We ran r²SCAN+U on FrCoF6 [P-1] and found that its calculated band-gap energy is 1.29 eV.

We ran SCAN+rVV10 on CaGaN [P42/mmc] and found that its calculated band-gap energy is 0.00 eV.

We ran B3LYP+SOC on C2H18CdN2O12S2 [P-1] (at 1 GPa) and found that its calculated band-gap energy is 6.81 eV.

When antifluorite Mg2Ge [Fm-3m] is calculated with LDA (remark: doubtful: the gap is so narrow that the bands may be crossed or inverted), the calculated band-gap energy is 0.09 eV. Measurements on it find a band gap of 0.54 eV (antifluorite, 298 K).

We ran vdW-DF-cx on ordered Sr0.5Ca0.5Cd [Amm2] (constrained to the SrCaAg2 lattice) and found that its calculated band-gap energy is 0.00 eV.

We ran HSE06 on Eu4Sb2O [I4/mmm] and found that its calculated band-gap energy is 0.00 eV.

We ran HSEsol+SOC on NiCuGaAl [F-43m] and found that its calculated band-gap energy is 0.00 eV.

We ran HSEsol on GeSi11 [P-4m2] and found that its calculated band-gap energy is 1.03 eV.